Crystal	Space group	observed	Method	Remark	Bulk over shear modulus	Longitudinal sound speed [km/s]	Transverse sound speed [km/s]	Mean sound speed [km/s]	Debye temperature [K]	Minimum lattice thermal conductivity [W/(m K)]
LaYSb	P4/nmm, no. 129	-	r2SCAN+rVV10	metallic, and in good metals electrons carry most of the heat	1.95	4.06	2.24	2.49	236	0.48
La3CoIn3Si2	P-62m, no. 189	-	r²SCAN	metallic, and in good metals electrons carry most of the heat	1.53	4.43	2.62	2.90	300	0.65
PrRuSi2	P21/m, no. 11	-	r²SCAN	metallic, and in good metals electrons carry most of the heat	1.98	5.76	3.16	3.53	395	0.95
CaPdAu4	F-43m, no. 216	-	r²SCAN	metallic, and in good metals electrons carry most of the heat	3.00	3.53	1.69	1.90	211	0.53
tetragonal inverse spinel Mg2SnO4	-	Mg2SnO4 (spinel, Fd-3m): longitudinal speed of sound 6.83 km/s (polycrystal), transverse speed of sound 3.91 km/s (polycrystal)	r²SCAN	-	1.96	7.20	3.97	4.43	583	1.7
C14H12N4O3	P-1, no. 2	-	r2SCAN+rVV10	-	3.02	3.65	1.75	1.97	281	0.91
Sr3Pt	P6322	-	r²SCAN	metallic, and in good metals electrons carry most of the heat	1.79	2.87	1.63	1.81	154	0.28
NiAs-type TiSe	P63/mmc	-	r²SCAN	metallic, and in good metals electrons carry most of the heat	1.15	5.45	3.46	3.80	431	1.0
Sr4In2N	I41/amd, no. 141	-	r²SCAN	metallic, and in good metals electrons carry most of the heat	1.45	3.89	2.33	2.58	247	0.49
Pt9CuAl2	P4/mmm, no. 123	-	r²SCAN	metallic, and in good metals electrons carry most of the heat	2.86	4.51	2.20	2.47	301	0.83
SrFePtO6	P312, no. 149	-	r²SCAN	-	2.55	5.25	2.66	2.99	376	1.1
Ge2AsTe3	Immm, no. 71	-	r2SCAN+rVV10	metallic, and in good metals electrons carry most of the heat	2.67	3.70	1.85	2.08	210	0.47
Rh4PdPt2	R-3m	-	r²SCAN	metallic, and in good metals electrons carry most of the heat	2.18	5.17	2.76	3.09	378	1.0
Ti5Ru4Al	P4/mmm, no. 123	-	r²SCAN	metallic, and in good metals electrons carry most of the heat	1.97	6.61	3.64	4.06	493	1.3
TiRu3Al2	P4/mmm	-	r²SCAN	metallic, and in good metals electrons carry most of the heat	1.99	6.75	3.70	4.13	514	1.4
Ca3Mn2Si4O14	C2/c, no. 15	-	r2SCAN+U	-	2.55	6.58	3.34	3.75	489	1.4